crystal  space group  case  theory  remark  result
rhombohedral GaRhCa2  R3m  -  r²SCAN+rVV10  -  real part of the dielectric function at 633 nm -5.3; Im(ε) at 633 nm 9.1
triclinic CuLi6B4O10  P-1  -  HSE06  -  calculated minimum vertical gap between the valence and conduction bands 4.79 eV
pyrite-type palladium diarsenide  -  -  r2SCAN  -  phonon band centre 184 cm⁻¹; Debye temperature θ_D from the average phonon frequency 353 K; largest frequency gap in the phonon band structure 9 cm⁻¹; ZPE 34.2 meV per atom; specific heat c_v at 298 K 0.272 J g⁻¹ K⁻¹
La8PdPt5  I-4  -  r2SCAN  -  crystallographic density D_x 9.48 g cm⁻³
tetragonal Rh4ScSr2As3  P-4m2  -  r2SCAN  -  L* (CIELAB colour) 72; CIE 1976 a* coordinate 5; colour coordinate b* -2; CIELAB chroma C* 5
Ag2HgGeTeSe3  Cm  electrons  r²SCAN + spin-orbit coupling  The undoped crystal's own electrons and holes change the coefficient by 10 μV/K or more up to 10¹⁸ per cm³ at 300 K, up to 10¹⁹ at 600 K and up to 10¹⁹ at 900 K, and the second set's often at heavier doping and lower temperature too. Those values hang on the gap, and on giving electrons and holes the same relaxation time. r2SCAN usually makes a gap too narrow. HSE06 gives these bands a gap of 0.35 eV  300 K Seebeck coefficient when doped to 1e+18 carriers per cubic centimeter -71 μV K⁻¹; 300 K Seebeck coefficient when doped to 1e+19 carriers per cubic centimeter -58 μV K⁻¹; 300 K Seebeck coefficient when doped to 1e+20 carriers per cubic centimeter -47 μV K⁻¹
tetragonal ZrGeSb  P4/nmm  -  r2SCAN  -  α_V/3 at 300 K 10.8 ppm/°C; mean CLTE, 300 K to 1000 K 11.3 ppm/°C; fully quasi-harmonic thermal expansion coefficient at 300 K 11.4 ppm/°C; electronic contribution to the CTE 0.1 ppm/°C; mean Gruneisen coefficient γ(300 K) 1.77; (∂P/∂T)_V at 300 K 3.3 MPa/K
orthorhombic Al12FeMn  Amm2  -  r2SCAN  -  principal EFG component V_zz at the Mn site 1.26 ×10²¹ V/m²; asymmetry parameter η of the Mn EFG tensor 0.44; magnitude of the Mn quadrupole coupling constant 10.0 MHz; highest Mn NQR frequency 2.91 MHz; principal EFG component V_zz at the Fe site 1.54 ×10²¹ V/m²; asymmetry parameter η of the Fe EFG tensor 0.74
trigonal Al2WNb3C2  P3m1  -  PET-OMat-S (machine-learned potential)  -  arithmetic mean of the Voigt and Reuss shear moduli 100.3 GPa; modulus of elasticity (Hill average) 252.1 GPa; stiffness matrix element C11 288.9 GPa; stiffness matrix element C12 80.98 GPa; stiffness matrix element C13 135.1 GPa; stiffness matrix element C33 275.8 GPa
2D heterostructure GeI2/HfNBr  -  -  HSE06 with r²SCAN's spin-orbit shift  -  calculated bandgap of the bottom layer 2.97 eV; calculated bandgap of the top layer 2.66 eV
hexagonal lithium borocarbide (LiBC)  P63/mmc  T/K = 300  r2SCAN  -  third-order anharmonic force in classically sampled thermal configurations as a percent of the harmonic force 10; 4ph percentage of the scattering rate of heat-carrying modes 11; percentage contribution of tunneling to thermal conductivity 0.00
BaSrMgP2  Cmc21  electrons  r²SCAN + spin-orbit coupling  -  300 K Seebeck coefficient when doped to 1e+18 carriers per cubic centimeter -436 μV K⁻¹; 300 K Seebeck coefficient when doped to 1e+19 carriers per cubic centimeter -244 μV K⁻¹; 300 K Seebeck coefficient when doped to 1e+20 carriers per cubic centimeter -98 μV K⁻¹; 300 K Seebeck coefficient when doped to 1e+21 carriers per cubic centimeter -44 μV K⁻¹